First-principles data

Q: What does r2SCAN+rVV10 give for a cubic V3Si(110)/cubic GaAs(110) junction (remark: this method failed a lab check: work of separation)?
A: The work of separation per unit area is 3.38 J m-2.

Task: estimate the r2SCAN+rVV10 result for a trigonal Ni2In3(0001)/rhombohedral Ga2O3(0001) junction (remark: this method failed a lab check: work of separation).
Answer: work of separation per unit area 1.19 J m-2

Task: estimate the r2SCAN+rVV10 result for Pnma GeS(100) on P63/mmc SrCuAs(0001).
Answer: work of separation per unit area 0.81 J m-2, shortest film–substrate distance 3.17 Å and potential step due to the interface dipole 1.63 eV

Task: estimate the r2SCAN+rVV10 result for a tetragonal AlGaAs2(100) [zincblende (110)]/orthorhombic BaMgF4(010) junction.
Answer: work of separation per unit area 0.93 J m-2, shortest film–substrate distance 1.89 Å and potential step due to the interface dipole 1.77 eV

Task: estimate the r2SCAN+rVV10 result for Pt(001) on top of RuO2(100).
Answer: interface separation energy 2.03 J m-2, min(W_sep, 2γ_metal) 2.03 J m-2, contact angle θ 101 ° and vertical distance across the interface 1.42 Å

Task: estimate the r2SCAN+rVV10 result for a hexagonal HfB2(10-11)/rhombohedral BaTiO3(11-20) junction (remark: this method failed a lab check: work of separation).
Answer: work of separation per unit area 1.84 J m-2

Q: What does r2SCAN+rVV10 give for a hexagonal WSe2(0001)/hexagonal AgCoO2(0001) junction?
A: The work of separation per unit area is 0.92 J m-2, the shortest film–substrate distance is 2.43 Å and the potential step due to the interface dipole is 0.01 eV.

Q: What does r2SCAN+rVV10 give for Mo(110) on HfO2(101) (tetragonal zirconia structure) (remark: this method failed a lab check: a work of adhesion's change between two substrates)?
A: The interface separation energy is 1.87 J m-2, the min(W_sep, 2γ_metal) is 1.87 J m-2 and the contact angle θ is 116 °.

Q: What does r2SCAN+rVV10 give for Cu(111) on top of Ta3N5(011) (remark: this method failed its lab check)?
A: The interface separation energy is 1.39 J m-2, the min(W_sep, 2γ_metal) is 1.39 J m-2 and the contact angle θ is 105 °.

Q: What does r2SCAN+rVV10 give for a hexagonal AlB2(10-11)/fcc Ni(110) junction?
A: The work of separation per unit area is 3.93 J m-2, the shortest film–substrate distance is 1.90 Å and the Φ(AlB2) − Φ(Ni) is 0.210 eV.

Q: What does r2SCAN+rVV10 give for I4/mmm TiH2(101) on Fm-3m NdSb(100)?
A: The work of separation per unit area is 1.16 J m-2, the shortest film–substrate distance is 2.34 Å and the Φ(TiH2) − Φ(NdSb) is 0.0963 eV.

Q: What does r2SCAN+rVV10 give for a cubic LaSe(100)/cubic NbN(100) junction?
A: The work of separation per unit area is 1.24 J m-2, the shortest film–substrate distance is 2.53 Å and the Φ(LaSe) − Φ(NbN) is -0.864 eV.